HSE06 hybrid DFT gives AlGaHfN4Zn (I-4) a cell volume (16 atoms) of 194.1 Å³.
r2SCAN meta-GGA predicts that scandium tungsten beryllium boride (ScWBe2B2) (P-3m1) has a cell volume (Z = 1) of 61.44 Å³.
r2SCAN meta-GGA predicts that hexagonal GaN has a cell volume of 45.74 Å³ and a number of formula units Z of 2.
r2SCAN meta-GGA predicts that KLiFeS2 (Cm) has a cell volume of 810.4 Å³, a number of atoms in the cell of 40 and a volume per atom of 20.26 Å³.
SevenNet-l3i5 (machine-learned potential) gives Ge6O8Si (P63mc) a cell volume (30 atoms) of 512.0 Å³.
MACE-MPA-0 (machine-learned potential) gives TaCo4Al5 intermetallic (P4/mmm) a cell volume of 125.6 Å³ and a number of atoms in the cell of 10.
r2SCAN meta-GGA gives Ge6S2SeTe3 (Cm) (remark: doubtful: it relaxed to a cell whose proportions differ from the given one's by over 8%) a cell volume of 609.6 Å³ and a number of atoms in the cell of 24.
r²SCAN+rVV10 gives MgCd2I6 (C2/m) a cell volume of 639.2 Å³, a number of atoms in the cell of 18 and a volume per atom of 35.51 Å³.
MACE-MPA-0 (machine-learned potential) predicts that V2MoRe (F-43m) has a cell volume (16 atoms) of 232.2 Å³ and a volume per atom of 14.51 Å³.
r2SCAN meta-GGA gives ordered In0.75Al0.25P0.75As0.25 (Amm2) a cell volume of 399.6 Å³ and a number of atoms in the cell of 16.
r2SCAN meta-GGA gives wurtzite AlN (P63mc) a cell volume (Z = 2) of 41.61 Å³.
r2SCAN meta-GGA predicts that Cd4SeTeS2 (Amm2) has a cell volume of 457.5 Å³ and a number of formula units Z of 2.
DFT (PBEsol) gives La4Pt3 intermetallic (I-43d) a cell volume (Z = 4) of 731.6 Å³.
DFT (PBEsol) predicts that TaMoW6 (Cmmm) has a cell volume (16 atoms) of 253.3 Å³ and a volume per atom of 15.83 Å³.
PET-OMAD-S (machine-learned potential) predicts that BBi2In (R3m) has a cell volume (hexagonal axes, Z = 3) of 317.5 Å³.
MEAM (force field) gives MnFe2Ni intermetallic (I4/mmm) a cell volume (8 atoms) of 94.50 Å³.
HSE06 hybrid DFT gives Ba3Sr3Ir3Al2Ga (Cm) a cell volume (Z = 2) of 843.4 Å³.
GFN1-xTB (tight binding) gives Si5Ge2Sn3 (Cm) a cell volume of 503.8 Å³ and a number of atoms in the cell of 20.
r2SCAN meta-GGA gives PdCuAg intermetallic (Cmcm) a cell volume of 175.3 Å³, a number of atoms in the cell of 12 and a volume per atom of 14.61 Å³.
GFN1-xTB (tight binding) predicts that niobium tungsten selenide (NbWSe4) (P-6m2) has a cell volume (Z = 1) of 110.0 Å³ and a volume per atom of 18.33 Å³.
HSE06+D3 predicts that bismuth sulfide (Bi2S3) (Pnma) has a cell volume (20 atoms) of 472.6 Å³.
r²SCAN+rVV10 predicts that cesium thallium nickel chloride (Cs2TlNiCl6) (P4/mmm) has a cell volume of 276.5 Å³ and a number of formula units Z of 1.
OFR2 predicts that Ag2AlInS2Se2 (C2) has a cell volume of 383.5 Å³ and a number of formula units Z of 2.
HSE12s predicts that S3Sc5SeSi (Cm) has a cell volume of 372.3 Å³ and a number of formula units Z of 2.
r2SCAN meta-GGA gives V2Co3Ni intermetallic (C2) (remark: doubtful) a cell volume (12 atoms) of 136.4 Å³.
revTPSS gives dhcp La (P63/mmc) a cell volume of 141.9 Å³, a number of atoms in the cell of 4 and a volume per atom of 35.48 Å³.
r2SCAN meta-GGA gives yttrium palladium silicide (Y3Pd20Si6) (Fm-3m) a cell volume (Z = 4) of 1826 Å³.
r2SCAN meta-GGA predicts that Au2Al intermetallic (Pnma) has a cell volume of 197.8 Å³, a number of atoms in the cell of 12 and a volume per atom of 16.48 Å³.
r²SCAN0 gives AuCuGeSe4Zn (I-4) a cell volume of 366.1 Å³ and a number of formula units Z of 2.
r2SCAN meta-GGA gives CuAgSn (Pnma) a cell volume of 222.1 Å³ and a number of atoms in the cell of 12.
DFT (PBEsol) gives hcp Re (P63/mmc) a cell volume (2 atoms) of 29.11 Å³.
r²SCAN+U gives HMnNiO3 (Cmc21) a cell volume (24 atoms) of 221.3 Å³.